DFT results

[vdW-DF3-opt2] Sr3InO in Pm-3m: unit-cell volume = 137.6 Å³, number of atoms in the cell = 5
[DFT (PBE)] orthorhombic Li2BC3 in Fmmm, #69: unit-cell volume (Z = 8) = 344.6 Å³
[optB88-vdW] orthorhombic Ge2BiSb3Se8 in C222, #21: unit-cell volume (28 atoms) = 779.2 Å³
[PET-OMat-S (machine-learned potential)] orthorhombic ZrTiSi2 in Pmc21, #26: unit-cell volume = 131.7 Å³, number of formula units Z = 2, volume per atom = 16.46 Å³
[r2SCAN meta-GGA] tetragonal AgO in P42/mmc, #131: unit-cell volume (4 atoms) = 58.08 Å³, volume per atom = 14.52 Å³
[r2SCAN+rVV10] Cs2PrSmS4 in P2/m: unit-cell volume = 245.4 Å³, number of atoms in the cell = 8
[r2SCAN meta-GGA] trigonal Ge3Sn in P3m1, #156: unit-cell volume = 103.3 Å³, number of formula units Z = 1
[HSE06 hybrid DFT] trigonal ordered In0.75Al0.25As in P3m1, #156: unit-cell volume (8 atoms) = 216.2 Å³
[DFT (PBEsol)] trigonal Hf4Sb2AsP in P-3m1, #164: unit-cell volume = 164.3 Å³, number of formula units Z = 1
[r2SCAN meta-GGA] monoclinic InRhTiO5 in P21/c, #14: unit-cell volume (64 atoms) = 713.6 Å³
[HSE06 hybrid DFT] tetragonal In2ZrTi in P4mm, #99: unit-cell volume = 87.07 Å³, number of formula units Z = 1, volume per atom = 21.77 Å³
[r2SCAN meta-GGA] SrHfS2 in P63/mmc: unit-cell volume = 166.3 Å³, number of formula units Z = 2